compound  symmetry  system  functional  remark  impurity solution energy relative to its pure element [eV]
Mo2C  P-31m  dilute F solute on C's site  DFT (r2SCAN)  with a chemical potential of -0.34 eV for the replaced atom  0.60
θ-copper dialuminide  I4/mcm  dilute Sn solute  DFT (r2SCAN)  it replaces Al; with a chemical potential of 0.0 eV for the replaced atom  0.81
lithium ytterbium antimonide LiYbSb  Pnma  dilute Nb solute  DFT (r2SCAN)  it replaces Yb; with a chemical potential of -1.77 eV for the replaced atom  1.41
SbScSe  P4/nmm  dilute Ir solute  DFT (r2SCAN)  it replaces Sb; with a chemical potential of 0.0 eV for the replaced atom  0.05
iridium silicide Ir3Si  I4/mcm  dilute As solute  DFT (r2SCAN)  it replaces Si; with a chemical potential of -1.7 eV for the replaced atom  -0.01
Li15Pd4  I-43d  dilute Cu solute  DFT (r2SCAN)  it replaces Li; with a chemical potential of -0.05 eV for the replaced atom  0.14
Cr3Ge  Pm-3n  dilute Ga solute  DFT (r2SCAN)  it replaces Ge; with a chemical potential of -0.03 eV for the replaced atom  -0.05